First-principles data

## L12 Ni3Ge (space group Pm-3m), at 8 GPa
PBE results
softest optical mode frequency at q = 0 (negative if unstable): 181.1 cm^-1